Computed values

compound, symmetry, functional, result
CaF2, Fm-3m, GGA-PBEsol, unit cell volume 159.0 Å³; number of atoms in the cell 12
monoclinic La6SnP2Se3, "C2/m, monoclinic", r2SCAN+rVV10, volume of the conventional unit cell (Z = 2) 702.2 Å³
monoclinic RuSiO4, "P2_1, monoclinic", r²SCAN, volume of the conventional unit cell (60 atoms) 677.4 Å³
rhombohedral Ba2Pd6AsP, "R-3m, rhombohedral", r²SCAN, unit cell volume (hexagonal axes) 630.3 Å³; number of atoms in the cell 30
WMo, Cmmm, GGA-PBE, conventional cell volume 63.77 Å³; number of formula units Z 2
hexagonal Ti3Ir2NiSi3, "P-62m, hexagonal", HSE, unit cell volume (9 atoms) 123.2 Å³
tolbachite (CuCl2), "C2/m, monoclinic", GGA-PBEsol, unit cell volume 133.9 Å³; number of atoms in the cell 6
tetragonal Ti3RuRh2, "P4/mmm, tetragonal", LDA, volume of the conventional unit cell 84.04 Å³; number of atoms in the cell 6